DFT results

ThOF (#129); r2SCAN meta-GGA; conventional cell volume 93.96 Å³; number of formula units Z 2; volume per atom 15.66 Å³